{"compound": "Cu3N", "space_group": "Pm-3m", "method": "PBEsol", "cell volume V (4 atoms) [Å³]": 53.64}
{"compound": "HgBe3S3Se", "space_group": "R3m", "method": "PBEsol", "cell volume V (hexagonal axes) [Å³]": 413.8, "number of formula units Z": 3, "volume per atom [Å³]": 17.24}
{"compound": "RuCoIrNiSi8", "space_group": "Pmm2", "method": "PBEsol", "cell volume V (Z = 1) [Å³]": 165.9}
{"compound": "Hg2ZnCd3S2Se4", "space_group": "P1", "method": "Stillinger-Weber (force field)", "cell volume V [Å³]": 311.6, "number of atoms in the cell": 12, "volume per atom [Å³]": 25.97}